Computed values

We ran vdW-DF-C09 on the point defect Cd_Co in Li2CoNiO4 [Imma, no. 74] (1 of 4 replaced) and found that its DOS near EF (about ±0.4 eV) is 0.322 states/eV per atom, its degree of spin polarisation around EF is 52.21 %, its total spin moment per cell is 3.011 Bohr magnetons and its largest on-site spin moment is 0.581 Bohr magnetons. We ran GGA-PBEsol on TiSiO4 (titanium orthosilicate) [F-43m, no. 216] (remark: doubtful) and found that its min. optical phonon freq. at Γ (imag. as negative) is 17.80 cm^-1. When Th2Te5 [I4/mmm, no. 139] is calculated with r2SCAN+rVV10, the magnetic moment is 0.0 μB per atom. We ran GGA-PBE on TaNiB [P-62m] and found that its mass per unit volume is 12.49 g/cm3, its signed distance to the hull of all other phases (positive above) is 58 meV atom⁻¹, its cohesive energy (E_coh) is 6.95 eV/atom and its electronic DOS g(EF) is 0.31 per eV per atom. We ran HSE06 on Li2MgSiO4 [I-4] and found that its theoretical smallest direct gap is 7.33 eV. We ran r²SCAN on Ta4FeSi [P4/mcc, no. 124] and found that its cell volume per atom is 16 Å3/atom. We ran GGA-PBEsol on CaNi2P2 [I4/mmm, no. 139] (remark: without LO-TO splitting) and found that its highest phonon wavenumber at q = 0 (without LO–TO splitting) is 379 cm^-1. We ran HSE06@PBE on rocksaline MgMoN2 (P = 8 GPa) and found that its theoretical band gap Eg is 1.4 eV. When rutile tin(IV) oxide [P42/mnm, no. 136] (P = 3 GPa) is calculated with PET-OMAD-S (machine-learned potential), the min. optical phonon freq. at Γ (imag. as negative) is 32.36 cm^-1. When rock-salt scandium monoarsenide (biaxial ε∥ = +1.2%, (001) plane) is calculated with MACE-MPA-0 (machine-learned potential), the strain-induced change in total energy is 3.608 meV atom⁻¹ and the mean in-plane stress (negative in compression) is 2.251 GPa. When LuSc(BO3)2 [R-3] is calculated with Boltzmann equation in r2SCAN, the wave-like tunneling fraction of the lattice thermal conductivity at 300 K from the Boltzmann transport equation with r2SCAN is 3 %, the orientation-averaged phonon thermal conductivity at 300 K from r²SCAN Boltzmann transport calculations is 9.39 W/(m K), the κL anisotropy (max/min) at 300 K from the r²SCAN phonon BTE is 1.20, the 300 K lattice thermal conductivity (LTC) in the lowest-κ direction from r2SCAN Boltzmann transport calculations is 8.29 W/(m K), the mean fractional phonon linewidth at T = 300 K from r²SCAN Boltzmann transport calculations is 1.5 % and the r2SCAN lattice thermal conductivity at 300 K for a grain size of 20 nm is 3.5 W/(m K). When Ag4Al3Si3O12Cl [P-43n] is calculated with r²SCAN, the cell volume per atom is 15 Å3/atom.